| compound | space group | functional | remark | result |
|---|---|---|---|---|
| Ca3MgAg2 | P4/mmm | DFT-r2SCAN | - | unit-cell volume (Z = 1) 162.7 Å³ |
| o-zirconium(IV) nitride | - | DFT-r2SCAN | - | unit-cell volume 347.8 Å³; number of formula units Z 4 |
| Al4In3P7 | #160 | PET-OMat-S (machine-learned potential) | - | cell volume (hexagonal axes, Z = 3) 970.5 Å³ |
| SnZrS2Se2 | #8 | DFT (LDA) | - | unit cell volume (12 atoms) 276.3 Å³; volume per atom 23.03 Å³ |
| Zn6S3TeSe2 | #5 | DFT-PBEsol | - | unit-cell volume 517.8 Å³; number of formula units Z 2; volume per atom 21.57 Å³ |
| perovskite FeTiO3 | - | SevenNet-l3i5 (machine-learned potential) | not the ground state | unit cell volume 207.3 Å³; number of formula units Z 4; volume per atom 10.37 Å³ |
| Cd7Pt3 | #229 | SevenNet-0 (machine-learned potential) | - | unit cell volume (40 atoms) 874.8 Å³ |
| IrTi2Si2 | #127 | DFT-r2SCAN | - | unit cell volume (Z = 2) 145.7 Å³ |
| Bi3SbS6 | #8 | r2SCAN+D3(BJ) | - | unit cell volume 515.8 Å³; number of formula units Z 2 |
| YScPb | I4/mmm | DFT-r2SCAN | - | cell volume 326.7 Å³; number of atoms in the cell 12 |
| ZrPH | P63/mmc | DFT-PBE | - | conventional cell volume (Z = 2) 77.94 Å³ |
| SnHf4PN2 | #187 | HISS | - | unit cell volume 124.0 Å³; number of formula units Z 1 |